Simulation summary

With PET-OMat-S (machine-learned potential), we obtain for TiFe6Si6 (P6/mmm) a conventional cell volume (13 atoms) of 156.6 Å³.
Calculations on Y4Ru4Ga (C2/m) with r2SCAN meta-GGA yield a conventional cell volume (18 atoms) of 384.0 Å³.
Calculations on B4NAsSb2 (Amm2) with vdW-DF2 yield a conventional cell volume of 241.8 Å³, a number of atoms in the cell of 16 and a volume per atom of 15.11 Å³.
With EAM (force field), we obtain for Mo5CoPd3Pt (Pmm2) a conventional cell volume (Z = 1) of 157.8 Å³.
Calculations on ordered AlP0.5Sb0.5 (P3m1) with optB88-vdW yield a conventional cell volume (4 atoms) of 100.6 Å³.
Calculations on TaVB4 (P6/mmm) with PET-OMAD-S (machine-learned potential) yield a conventional cell volume of 50.22 Å³ and a number of formula units Z of 1.
Calculations on Ti4Si3C (Pm-3m) with DFT (PBEsol) yield a conventional cell volume (8 atoms) of 115.9 Å³.
With r2SCAN+rVV10, we obtain for C12H14Cl2N2Zn (C2/c) a conventional cell volume of 1285 Å³, a number of formula units Z of 4 and a volume per atom of 10.36 Å³.
Calculations on TiIrRhPb (I-4m2) with DFT (PBEsol) yield a conventional cell volume (8 atoms) of 127.9 Å³.
With PET-OMat-S (machine-learned potential), we obtain for Lu3TeS2 (P-3m1) a conventional cell volume of 132.2 Å³ and a number of formula units Z of 1.
With r2SCANh, we obtain for Cu4ZnS3 (C2) a conventional cell volume of 256.6 Å³, a number of atoms in the cell of 16 and a volume per atom of 16.04 Å³.
With r2SCAN+U, we obtain for Rb2NiTeO6 (P-3m1) a conventional cell volume (10 atoms) of 164.9 Å³.
With LAK, we obtain for caesium cadmium fluoride (CsCdF3) (Pm-3m) a conventional cell volume of 91.67 Å³ and a number of atoms in the cell of 5.
With r2SCAN meta-GGA, we obtain for Rb2HgPtCl6 (I4/mmm) a conventional cell volume of 592.2 Å³ and a number of formula units Z of 2.
With DFT (PBE), we obtain for TaNbO5 (P2/m) a conventional cell volume of 249.9 Å³, a number of formula units Z of 2 and a volume per atom of 17.85 Å³.
With r2SCAN+D3(BJ), we obtain for RbNa2H3 (Immm) a conventional cell volume (Z = 2) of 213.2 Å³ and a volume per atom of 17.77 Å³.
With DFT-LDA, we obtain for Ir3Ru (P4/mmm) a conventional cell volume of 54.63 Å³ and a number of formula units Z of 1.
Calculations on LaCu3Si (Cmcm) with r2SCAN meta-GGA yield a conventional cell volume of 343.8 Å³ and a number of formula units Z of 4.
With r2SCAN meta-GGA, we obtain for Ca4MgNi (F-43m) a conventional cell volume (96 atoms) of 2954 Å³.
Calculations on CaCrP (I41md) with DFT (PBE) yield a conventional cell volume (Z = 12) of 737.6 Å³.
Calculations on BaCa2Sb2 (P-3m1) with DFT-LDA yield a conventional cell volume of 181.2 Å³ and a number of formula units Z of 1.
Calculations on Ag2HgSI2 (Cmc2_1) with DFT (PBEsol) yield a conventional cell volume of 722.2 Å³, a number of formula units Z of 4 and a volume per atom of 30.09 Å³.
With r2SCAN meta-GGA, we obtain for SrPdTe (I4_1md) a conventional cell volume (Z = 4) of 327.3 Å³.
Calculations on K4GeO3(NH2)2 (P2_1/c) with r2SCAN meta-GGA yield a conventional cell volume of 818.7 Å³, a number of atoms in the cell of 56 and a volume per atom of 14.62 Å³.